## Ga3Sr2Ge (#25)
r2SCAN results
formation energy: -0.64 eV/atom

## Ni3MnGe2 (#194)
r2SCAN results
reflectance (450 nm): 44 %
reflectance (550 nm): 51 %
reflectance (633 nm): 59 %
reflectance (650 nm): 60 %

## InGa2Sb3 (Imm2)
B1WC results
calculated band gap: 0.45 eV

## Ni3Ba2F10 (#12)
r²SCAN+U results
nearest neighbours (Ni–F): 1.96 Å
nearest neighbours (Ba–F): 2.61 Å

## beta-gallium monosulfide (#194), F substituting for S (F_S), in the growth that favours it most
r²SCAN+rVV10 with HSE06 band edges results
formation energy with Fermi level at valence band top (charge +1): 0.55 eV
formation energy with Fermi level at valence band top (charge 0): 1.76 eV
formation energy with Fermi level at valence band top (charge -1): 3.13 eV

## K3GeO3NH2 (#2)
r2SCAN results
gap slope with pressure: 140 meV/GPa
calculated gap slope with log volume: -4.61 eV
calculated least direct gap slope with log volume: -4.73 eV
hydrostatic bulk modulus: 33.0 GPa

## ordered Ba0.25Sr0.25Ca0.5Te (#10), (111) slab, terminated by BaSrCa2Te4 over BaSrCa2Te4
r²SCAN+rVV10 results
outer atoms move out from slab middle (Ca): -0.17 Å
outer atoms move out from slab middle (Ba): 0.10 Å
outer atoms move out from slab middle (Sr): -0.11 Å

## Sn2InPd9 (#164)
r2SCAN results
density: 11.33 g/cm³
mean distance to the nearest neighbour: 2.820 Å
lattice constant a: 5.654 Å
lattice constant c: 6.936 Å
mean distance from Sn to its 12 nearest neighbours: 2.827 Å
mean distance from In to its 12 nearest neighbours: 2.832 Å

## Ni12Co5Y2 (#166)
r2SCAN results
site moments (Y): -0.14 μB

## CsMoO11N3 (#5)
r2SCAN results
elastic constant (C44): 4.6 GPa
elastic constant (C55): 5.9 GPa
elastic constant (C66): 7.3 GPa
elastic constant (C15): -3.1 GPa
elastic constant (C25): 0.0 GPa
elastic constant (C35): -1.3 GPa

## Nb3Ti3Si4 (#38)
r2SCAN results
phonon-limited resistivity at 300 K: 27.8 μΩ cm

## Ir2LaSi2 (#139)
r2SCAN results
mean linear thermal expansion (1000 K): 7.9 ppm/K
mean linear thermal expansion (1300 K): 7.9 ppm/K

## AlCu2YSr2O7 (#46), at 300 K
r2SCAN results
lattice thermal conductivity within one 100 nm grain (a): 1.3 W/(m K)
lattice thermal conductivity within one 100 nm grain (b): 2.7 W/(m K)
lattice thermal conductivity within one 100 nm grain (c): 3.5 W/(m K)

## NbTiO4 (#12)
r²SCAN+U results
volume: 13.1 Å³/atom

## NbCuAl (I4mm), (110) surface, 4.1 Å film
HSE06 results
remark: doubtful: it includes the strain energy of another functional's geometry
surface energy: 1.83 J/m2

## W2TaS4Se2 (#8), free-standing 2D crystal, 2 layers
r²SCAN+D3(BJ) results
cleavage energy: 0.51 J/m2

## CuIr2Hf3 (#123)
PBEsol results
volume: 16.9 Å³/atom

## IrLa2 (#136), 193Ir Mössbauer spectrum
r2SCAN results
isomer shift against Ir metal (Ir): 3.69 mm/s

## WAmFeNaO6 (#4)
r²SCAN+U results
mean Bader charge (Na): 0.89 e
mean Bader charge (Fe): 1.52 e
mean Bader charge (Am): 2.12 e
mean Bader charge (W): 3.14 e
mean Bader charge (O): -1.28 e

## Si2As2Te5 (#164)
r²SCAN+D4 results
width of the hyperbolic range of photon energy: 0.00 eV
chroma C*: 4
lightness L*: 88
redness a*: -2
yellowness b*: -4
share of sunlight that a flat surface absorbs: 26 %

## CsAgCeCl6 (P-31c)
r²SCAN+rVV10 results
nearest neighbours (Ce–Cl): 2.64 Å
nearest neighbours (Ag–Cl): 2.72 Å
nearest neighbours (Cs–Cl): 3.42 Å

## AgCu3Ga2 (P3m1)
LDA results
density of states within about 0.2 eV of the Fermi level: 0.296 states/eV per atom

## PrRb3O3 (#74)
r2SCAN results
formation energy: -1.99 eV/atom

## hexagonal YSi2(11-20) on top of YSF(0001)
r²SCAN+rVV10 results
remark: this method failed a lab check: work of separation
work of separation: 0.91 J/m²